DFT results

According to SevenNet-0 (machine-learned potential), tetragonal Fe (I4/mmm) (remark: doubtful) has a volume of the conventional unit cell of 21.33 Å³ and a number of atoms in the cell of 2. According to PW91, rock-salt CdO has a volume of the conventional unit cell (8 atoms) of 108.6 Å³. At the HSE06 level, trigonal HgSbAs (P3m1) (remark: doubtful: it relaxed to a cell whose proportions differ from the given one's by over 8%) shows a volume of the conventional unit cell (3 atoms) of 82.17 Å³. At the r2SCAN level, LiPt2Cu2 (R-3m) shows a volume of the conventional unit cell (hexagonal axes, 15 atoms) of 199.3 Å³. At the r2SCAN level, hexagonal LiGdGa (P-62m) shows a volume of the conventional unit cell of 196.7 Å³ and a number of atoms in the cell of 9. At the GFN1-xTB (tight binding) level, tetragonal ordered InP0.75Sb0.25 (I-42m) shows a volume of the conventional unit cell of 450.1 Å³ and a number of atoms in the cell of 16. At the PBEsol level, orthorhombic CuZr (Cmcm) shows a volume of the conventional unit cell of 135.3 Å³ and a number of atoms in the cell of 8. According to BLYP, cubic ordered Mg0.5Zn0.5Sc (Fm-3m) has a volume of the conventional unit cell (16 atoms) of 340.3 Å³. According to WC, C15 LaIr2 has a volume of the conventional unit cell of 449.0 Å³ and a number of atoms in the cell of 24. At the SevenNet-0+D3(BJ) (machine-learned potential) level, monoclinic Sn2SeSO10 (C2) shows a volume of the conventional unit cell of 391.2 Å³ and a number of atoms in the cell of 28. According to SevenNet-l3i5 (machine-learned potential), tetragonal TaZrTi2O8 (P422) has a volume of the conventional unit cell (Z = 1) of 126.5 Å³ and a volume per atom of 10.54 Å³. According to HSE06, layered LiCrO2 (R-3m) has a volume of the conventional unit cell (hexagonal axes, Z = 3) of 104.0 Å³.